MoSi2-type Ti2Zn in I4/mmm, No. 139 / r²SCAN / rms displacement at 298 K (Ti, c): 0.083 Å / rms displacement at 298 K (Ti, perpendicular to c): 0.080 Å / rms displacement at 298 K (Zn, c): 0.097 Å / rms displacement at 298 K (Zn, perpendicular to c): 0.097 Å
NiZr2O5 (nickel zirconium oxide) in P2/m, No. 10 / r²SCAN+U / net magnetic moment: 0.00 μB per atom